DFT results

formula & space group & method & result \\
\hline
triclinic C$_{14}$H$_{14}$O$_6$ & #2 & r2SCAN+rVV10 & electron band mass 32.00 mₑ \\
trigonal GaSiAsSe & #156 & r2SCAN+rVV10 & electric field gradient V$_{zz}$ at As -11.2 ×10²¹ V/m²; arsenic electric field gradient (EFG) asymmetry parameter 0.00; size of the As NMR quadrupolar coupling C$_Q$ 84.5 MHz; position of the highest-frequency peak in the arsenic NQR spectrum 42.2 MHz; electric field gradient V$_{zz}$ at Se -9.43 ×10²¹ V/m²; selenium electric field gradient (EFG) asymmetry parameter 0.00 \\